Calculated properties

Q: What does r2SCAN+U give for CaZnFe(AsO4)2(O2) (space group P-1, No. 2)?
A: The heat capacity at constant volume (50 K) is 46 J/(mol K), the heat capacity at constant volume (100 K) is 125 J/(mol K), the heat capacity at constant volume (200 K) is 225 J/(mol K), the heat capacity at constant volume (298 K) is 278 J/(mol K), the heat capacity at constant volume (600 K) is 340 J/(mol K) and the heat capacity at constant volume (1000 K) is 360 J/(mol K).